Simulation summary

formula	symmetry	theory	result
GaZnMg₃	P1	DFT (r2SCAN)	unit-cell volume (10 atoms) 193.3 Å³
Mo2AuC	R3m	rev-vdW-DF2	cell volume V (hexagonal axes, 12 atoms) 165.4 Å³; volume per atom 13.78 Å³
YSc2Al2N5	Cm	DFT (PBEsol)	cell volume V (20 atoms) 215.6 Å³
Al₂NiY	Cmcm	PET-OMat-S (machine-learned potential)	cell volume 284.9 Å³; number of atoms in the cell 16